With DFT (r2SCAN), we obtain for LaMg2TaO6 [P21] a theoretical band gap of 4.7 eV. With r2SCAN+U, we obtain for gamma-lithium iron(III) oxide a theoretical band gap of 2.5 eV.